r2SCAN run on NbW2C3 (space group P63/mmc, hexagonal) finished: unit cell volume (Z = 2) = 148.8 Å³